Calculated properties

Q: What does DFT-r2SCAN give for yttrium nickel germanide (Y₆NiGe₂) (P6̄2m) (+1% isotropic strain within the (101̄0) plane)?
A: The length of lattice vector c is 4.272 Å, the mass density is 5.373 g/cm3, the mean nearest-neighbour (NN) spacing is 3.006 Å, the minimum first-shell coordination distance d_min of Y is 2.922 Å, the maximum first-shell Y–neighbour separation r_max is 3.520 Å and the strain along the (101̄0) plane normal is -1.155 %.